{"compound": "C₁₆H₁₄O₂S", "space_group": "P1̄, triclinic", "method": "r2SCAN+rVV10", "convex hull distance ΔE_hull [meV/atom]": 176, "energy of cohesion [eV per atom]": 5.11, "D_calc [g/cm^3]": 1.42}
{"compound": "barium gallium iridium oxide Ba₅GaIr₂O₁₁", "space_group": "Pnma, orthorhombic", "method": "r2SCAN meta-GGA", "convex hull distance ΔE_hull [meV/atom]": 0.0, "energy of cohesion [eV per atom]": 5.32, "D_calc [g/cm^3]": 7.17, "energy of formation including the spin-orbit interaction [eV per atom]": -2.254}
{"compound": "KVSbI₆", "space_group": "P312, trigonal", "method": "r2SCAN+U+rVV10", "convex hull distance ΔE_hull [meV/atom]": 43, "D_calc [g/cm^3]": 4.38, "energy of formation including the spin-orbit interaction [eV per atom]": -0.746}
{"compound": "Na2CuPt2O6", "space_group": "C2/m", "method": "r2SCAN+U", "convex hull distance ΔE_hull [meV/atom]": 0.0, "D_calc [g/cm^3]": 7.50, "energy of formation including the spin-orbit interaction [eV per atom]": -1.152}
{"compound": "thallium yttrium bismuth sulfide Tl₃Y₂BiS₆", "space_group": "C2/m, monoclinic", "method": "r2SCAN+rVV10", "convex hull distance ΔE_hull [meV/atom]": 0.0, "energy of cohesion [eV per atom]": 4.39, "D_calc [g/cm^3]": 6.32, "energy of formation including the spin-orbit interaction [eV per atom]": -1.258}
{"compound": "silver nickel fluoride Ag₃NiF₆", "space_group": "P2₁/c, monoclinic", "method": "r2SCAN+U", "convex hull distance ΔE_hull [meV/atom]": 12, "D_calc [g/cm^3]": 6.16}
{"compound": "Pb2ZnNpO6", "space_group": "P21/c", "method": "r2SCAN+U", "convex hull distance ΔE_hull [meV/atom]": 52, "D_calc [g/cm^3]": 9.66}
{"compound": "potassium sodium lead iodide K₃Na₃PbI₈", "space_group": "R3̄m, rhombohedral", "method": "r2SCAN+rVV10", "convex hull distance ΔE_hull [meV/atom]": 9, "energy of cohesion [eV per atom]": 2.80, "D_calc [g/cm^3]": 3.93, "energy of formation including the spin-orbit interaction [eV per atom]": -1.376}
{"compound": "Lu₄N₂S₃", "space_group": "C2/m, monoclinic", "method": "r2SCAN meta-GGA", "convex hull distance ΔE_hull [meV/atom]": 15, "energy of cohesion [eV per atom]": 6.17, "D_calc [g/cm^3]": 7.73}
{"compound": "C₁₂H₁₂CdCl₂N₄", "space_group": "P1̄, triclinic", "method": "r2SCAN+rVV10", "convex hull distance ΔE_hull [meV/atom]": 172, "energy of cohesion [eV per atom]": 4.82, "D_calc [g/cm^3]": 2.03}
{"compound": "yttrium aluminum sulfide Y₃AlS₆", "space_group": "Cmc2₁, orthorhombic", "method": "r2SCAN meta-GGA", "convex hull distance ΔE_hull [meV/atom]": 0.0, "energy of cohesion [eV per atom]": 5.50, "D_calc [g/cm^3]": 3.53}
{"compound": "sodium tungsten fluoride NaWF₆", "space_group": "P1̄, triclinic", "method": "r2SCAN+U+rVV10", "convex hull distance ΔE_hull [meV/atom]": 0.0, "D_calc [g/cm^3]": 4.78}
{"compound": "Sc₃O₃Se", "space_group": "R3̄, rhombohedral", "method": "r2SCAN meta-GGA", "convex hull distance ΔE_hull [meV/atom]": 103, "energy of cohesion [eV per atom]": 6.48, "D_calc [g/cm^3]": 4.17}
{"compound": "ThPoS", "space_group": "Pnma, orthorhombic", "method": "r2SCAN+rVV10", "convex hull distance ΔE_hull [meV/atom]": 0.0, "energy of cohesion [eV per atom]": 5.73, "D_calc [g/cm^3]": 9.54, "energy of formation including the spin-orbit interaction [eV per atom]": -1.709}
{"compound": "Ca₄CmO(BO₃)₃", "space_group": "Cm, monoclinic", "method": "r2SCAN meta-GGA", "convex hull distance ΔE_hull [meV/atom]": 0.0, "energy of cohesion [eV per atom]": 6.47, "D_calc [g/cm^3]": 4.37, "total magnetic moment [μB per formula unit]": 0.00, "energy of formation including the spin-orbit interaction [eV per atom]": -3.181}
{"compound": "potassium nickel oxide K₂NiO₂", "space_group": "I4/mmm, tetragonal", "method": "r2SCAN+U", "convex hull distance ΔE_hull [meV/atom]": 0.0, "D_calc [g/cm^3]": 2.85}
{"compound": "Na₅Gd₄Si₄O₁₆F", "space_group": "I4̄, tetragonal", "method": "r2SCAN meta-GGA", "convex hull distance ΔE_hull [meV/atom]": 0.0, "energy of cohesion [eV per atom]": 6.04, "D_calc [g/cm^3]": 5.06}
{"compound": "thallium lanthanum cerium telluride Tl₃La₂CeTe₆", "space_group": "C2/m, monoclinic", "method": "r2SCAN+rVV10", "convex hull distance ΔE_hull [meV/atom]": 0.0, "energy of cohesion [eV per atom]": 4.20, "D_calc [g/cm^3]": 6.70, "energy of formation including the spin-orbit interaction [eV per atom]": -1.257}
{"compound": "barium praseodymium protactinium sulfide Ba₂PrPaS₆", "space_group": "P2₁/c, monoclinic", "method": "r2SCAN+rVV10", "remark": "4f levels left out", "convex hull distance ΔE_hull [meV/atom]": 0.0, "D_calc [g/cm^3]": 4.85}
{"compound": "PtGeF6", "space_group": "C2/m", "method": "r2SCAN+rVV10", "convex hull distance ΔE_hull [meV/atom]": 48, "energy of cohesion [eV per atom]": 3.96, "D_calc [g/cm^3]": 6.22, "energy of formation including the spin-orbit interaction [eV per atom]": -2.019}
{"compound": "Sr₃As₄S₉", "space_group": "Pna2₁, orthorhombic", "method": "r2SCAN meta-GGA", "convex hull distance ΔE_hull [meV/atom]": 5, "energy of cohesion [eV per atom]": 3.76, "D_calc [g/cm^3]": 3.58}
{"compound": "ZnV4(PO4)6", "space_group": "P-1", "method": "r2SCAN+U", "convex hull distance ΔE_hull [meV/atom]": 34, "D_calc [g/cm^3]": 3.47}
{"compound": "RbCaErBr6", "space_group": "P-31c", "method": "r2SCAN+rVV10", "remark": "4f levels left out", "convex hull distance ΔE_hull [meV/atom]": 11, "D_calc [g/cm^3]": 3.86}
{"compound": "LiPr₂AgO₂Se₂", "space_group": "P4̄m2, tetragonal", "method": "r2SCAN meta-GGA", "remark": "4f levels left out", "convex hull distance ΔE_hull [meV/atom]": 4, "D_calc [g/cm^3]": 6.31}
{"compound": "BaNpF6", "space_group": "Fm-3m", "method": "r2SCAN meta-GGA", "convex hull distance ΔE_hull [meV/atom]": 66, "energy of cohesion [eV per atom]": 5.49, "D_calc [g/cm^3]": 3.74, "energy of formation including the spin-orbit interaction [eV per atom]": -4.028}
{"compound": "ordered MgSe₀.₅S₀.₅", "space_group": "R3̄m, rhombohedral", "method": "r2SCAN meta-GGA", "convex hull distance ΔE_hull [meV/atom]": 19, "energy of cohesion [eV per atom]": 3.78, "D_calc [g/cm^3]": 3.48}
{"compound": "potassium promethium samarium selenide K₃PmSm₂Se₆", "space_group": "C2/m, monoclinic", "method": "r2SCAN+rVV10", "remark": "4f levels left out", "convex hull distance ΔE_hull [meV/atom]": 0.0, "D_calc [g/cm^3]": 4.82}
{"compound": "Ra2AmSnO6", "space_group": "Fm-3m", "method": "r2SCAN meta-GGA", "convex hull distance ΔE_hull [meV/atom]": 0.0, "energy of cohesion [eV per atom]": 5.27, "D_calc [g/cm^3]": 9.47, "energy of formation including the spin-orbit interaction [eV per atom]": -2.751}
{"compound": "La₂Co₂O₃Se₂", "space_group": "I4/mmm, tetragonal", "method": "r2SCAN meta-GGA", "convex hull distance ΔE_hull [meV/atom]": 33, "energy of cohesion [eV per atom]": 5.62, "D_calc [g/cm^3]": 6.53}
{"compound": "Li₄Ni₂(HPO₄)₃(PO₄)", "space_group": "P1, triclinic", "method": "r2SCAN+U", "convex hull distance ΔE_hull [meV/atom]": 47, "D_calc [g/cm^3]": 3.08}
{"compound": "cesium niobium indium arsenide Cs₇NbIn₃As₅", "space_group": "P1̄, triclinic", "method": "r2SCAN+rVV10", "convex hull distance ΔE_hull [meV/atom]": 0.0, "energy of cohesion [eV per atom]": 2.86, "D_calc [g/cm^3]": 4.67, "experiment": "density = 4.642 g/cm³ (triclinic, single crystal, calculated from unit cell, X-ray)"}
{"compound": "KSbCl₆", "space_group": "C2/c, monoclinic", "method": "r2SCAN+rVV10", "convex hull distance ΔE_hull [meV/atom]": 0.0, "energy of cohesion [eV per atom]": 2.78, "D_calc [g/cm^3]": 2.71, "energy of formation including the spin-orbit interaction [eV per atom]": -1.330}